{"formula": "Hf3ZrN4", "sg": "Pmm2", "xc": "PET-OMAD-S (machine-learned potential)", "lowest optical phonon at the zone centre (negative if imaginary) [cm⁻¹]": 125.6}
{"formula": "BaZn2Al2", "sg": "I4/mmm", "xc": "DFT-r2SCAN", "highest phonon frequency [cm-1]": 231, "mean phonon frequency [cm-1]": 147, "Debye temperature of the mean phonon frequency [K]": 283, "widest phonon gap [cm-1]": 42, "zero point energy [meV/atom]": 27.4, "isochoric specific heat at 298 K [J/(g K)]": 0.369}
{"formula": "P6422 TaSi2(10-10) on P-3m1 Ce2N2Se(01-11)", "xc": "r2SCAN+rVV10", "remark": "this method failed a lab check: work of separation", "work of separation [J/m²]": 2.14}
{"formula": "triclinic Ba3Si2B6O16", "sg": "P-1", "case": "oxygen vacancy (V(O)), Wyck. 2i, x/a = 0.37, y/b = 0.95, z/c = 0.2", "xc": "r2SCAN with HSE06 band edges", "remark": "further charges may be stable", "emission width at 300 K (hole capture at charge +1) [eV]": 1.17}
{"formula": "monoclinic C6H4Au2Cl6N2S2", "sg": "C2/c", "xc": "r2SCAN+rVV10", "quadrupole coupling size (S) [MHz]": 26.2, "highest NQR line (S) [MHz]": 13.2}
{"formula": "monoclinic CeBr2Cl", "sg": "P2_1/m", "xc": "r2SCAN+U", "other spins edge below the valence band top [eV]": 0.69, "other spins edge above the conduction band bottom [eV]": 0.89}
{"formula": "orthorhombic NaPd3Si2", "sg": "Imm2", "case": "holes", "xc": "r2SCAN with spin–orbit coupling", "remark": "The undoped crystal's own electrons and holes change the coefficient by 10 μV/K or more up to 10²¹ per cm³ at 300 K, up to 10²¹ at 600 K and up to 10²¹ at 900 K, and the second set's often at heavier doping and lower temperature too. Those values, of which some even have their sign reversed, hang on the overlap, and on giving electrons and holes the same relaxation time. HSE06 gives these bands no gap", "Seebeck coefficient at 900 K (doping 1e+18 per cm³) [μV/K]": -18, "Seebeck coefficient at 900 K (doping 1e+19 per cm³) [μV/K]": -18, "Seebeck coefficient at 900 K (doping 1e+20 per cm³) [μV/K]": -19, "Seebeck coefficient at 900 K (doping 1e+21 per cm³) [μV/K]": -20}
{"formula": "P63/mmc V2GaC(0001) on Pnma YF3(010)", "xc": "r2SCAN+rVV10", "shortest distance across [Å]": 2.05, "interface dipole [eV]": 1.11}
{"formula": "monoclinic Ti4Ge3Si", "sg": "P2_1/m", "case": "neutral silicon vacancy (V(Si)), under silicon-rich conditions", "xc": "DFT-r2SCAN", "unrelaxed formation energy [eV]": 2.68, "change of net moment [μB]": 0.0}
{"formula": "orthorhombic PbCd3SeTe3", "sg": "Pmm2", "xc": "DFT-HSE06", "remark": "doubtful", "hole mass (harmonic mean over directions) [m_e]": 0.889}
{"formula": "trigonal VSn4S6Se4", "sg": "P3m1", "xc": "rVV10", "remark": "without LO-TO splitting", "highest zone-center phonon frequency [cm-1]": 327}
{"formula": "magnesite (MgCO3)", "case": "chlorine on the oxygen site (Cl(O))", "xc": "r2SCAN with HSE06 band edges", "zero phonon line (hole capture at charge 0) [eV]": 4.53, "relaxation energy (hole capture at charge 0) [eV]": 2.21, "mean phonon energy (hole capture at charge 0) [meV]": 88, "lower bound on the Huang Rhys factor (hole capture at charge 0)": 25.1, "classical barrier to nonradiative capture (hole capture at charge 0) [eV]": 0.61, "emission peak if radiative (hole capture at charge 0) [eV]": 2.32}
{"formula": "tetragonal MnIr5Al4", "sg": "P4/mmm", "case": "(001) surface, terminated by Ir over Al", "xc": "DFT-r2SCAN", "work function [eV]": 4.7}
{"formula": "vertical ZrSe2/MoxW1−xS2 (x = 0.75) heterostructure of monolayers", "xc": "r2SCAN+rVV10 with HSE06 band edges", "electron barrier from the lower sheet into the upper [eV]": -0.817}
{"formula": "monoclinic MgZn4Ga5", "sg": "C2/m", "xc": "DFT-r2SCAN", "remark": "elastically unstable", "elastic constant (C11) [GPa]": 92.0, "elastic constant (C12) [GPa]": 36.1, "elastic constant (C13) [GPa]": 49.8, "elastic constant (C22) [GPa]": 102, "elastic constant (C23) [GPa]": 58.6, "elastic constant (C33) [GPa]": 99.3}
{"formula": "ML antimonene/Fe(110)", "xc": "r2SCAN+rVV10 with HSE06 band edges", "remark": "this method failed a lab check: a barrier's change between two contacts, against spectra", "electron barrier [eV]": 0.799, "hole barrier [eV]": 0.670}